DFT results

Ag3(AsF6)Cl2 (C2/m, No. 12) was studied in r²SCAN, where its Cl quadrupolar coupling magnitude equals 15.5 MHz and its frequency of the uppermost Cl NQR line equals 8.13 MHz.

BaNi5InP2 (P4/mmm, No. 123) was studied in r²SCAN, where its In quadrupolar coupling magnitude equals 4.36 MHz, its frequency of the uppermost In NQR line equals 0.727 MHz, its Vzz(P) equals 2.42 ×10²¹ V/m² and its EFG asymmetry parameter η at the P site equals 0.00.

Within r²SCAN+rVV10, C16H15NOS (P1, No. 1) is found to have a N quadrupolar coupling magnitude of 5.59 MHz, a frequency of the uppermost N NQR line of 4.21 MHz, a Vzz(S) of 16.5 ×10²¹ V/m², an EFG asymmetry parameter η at the S site of 0.62, a S quadrupolar coupling magnitude of 27.8 MHz and a frequency of the uppermost S NQR line of 14.8 MHz.

NbV2Pt (P42/mmc, No. 131) was studied in r²SCAN, where its V quadrupolar coupling magnitude equals 1.64 MHz and its frequency of the uppermost V NQR line equals 0.344 MHz.

Within r²SCAN, Mg2Zn2Al (P4/mbm, No. 127) is found to have a Zn quadrupolar coupling magnitude of 4.60 MHz, a frequency of the uppermost Zn NQR line of 1.25 MHz, a Vzz(Al) of 2.79 ×10²¹ V/m², an EFG asymmetry parameter η at the Al site of 0.00, an Al quadrupolar coupling magnitude of 9.90 MHz and a frequency of the uppermost Al NQR line of 2.97 MHz.

Within r²SCAN, LaAgAl (P-62m, No. 189) is found to have an Al quadrupolar coupling magnitude of 2.73 MHz and a frequency of the uppermost Al NQR line of 0.806 MHz.

Rb2KVF6 (C2/m, No. 12) was studied in r²SCAN+U, where its K quadrupolar coupling magnitude equals 0.962 MHz, its frequency of the uppermost K NQR line equals 0.529 MHz, its Vzz(V) equals 8.50 ×10²¹ V/m², its EFG asymmetry parameter η at the V site equals 0.19, its V quadrupolar coupling magnitude equals 10.7 MHz and its frequency of the uppermost V NQR line equals 2.28 MHz.

Pd2Cu2Ag3 (Cmmm, No. 65) was studied in r²SCAN, where its Cu quadrupolar coupling magnitude equals 7.53 MHz and its frequency of the uppermost Cu NQR line equals 3.77 MHz.

Within r²SCAN+rVV10, Tl2TeI4Cl2 (C2/m, No. 12) is found to have an I quadrupolar coupling magnitude of 867 MHz, a frequency of the uppermost I NQR line of 259 MHz, a Vzz(Cl) of 16.3 ×10²¹ V/m², an EFG asymmetry parameter η at the Cl site of 0.12, a Cl quadrupolar coupling magnitude of 32.3 MHz and a frequency of the uppermost Cl NQR line of 16.2 MHz.

LiTl3Co2Cl8 (P-3m1, No. 164) was studied in r²SCAN+U+rVV10, where its Co quadrupolar coupling magnitude equals 9.09 MHz and its frequency of the uppermost Co NQR line equals 1.95 MHz.

Within r²SCAN, Sr4N2BrCl (R-3m, No. 166) is found to have a Br quadrupolar coupling magnitude of 55.0 MHz, a frequency of the uppermost Br NQR line of 27.5 MHz, a Vzz(Cl) of 1.55 ×10²¹ V/m², an EFG asymmetry parameter η at the Cl site of 0.00, a Cl quadrupolar coupling magnitude of 3.05 MHz and a frequency of the uppermost Cl NQR line of 1.53 MHz.

Within r²SCAN+U, NiV2O6 (nickel metavanadate) (P42/mnm, No. 136) is found to have a V quadrupolar coupling magnitude of 3.86 MHz and a frequency of the uppermost V NQR line of 0.811 MHz.